Computed values

NaBeF3 [Pnma, orthorhombic]
functional: r2SCAN+rVV10
unit cell volume (Z = 4): 235.4 Å³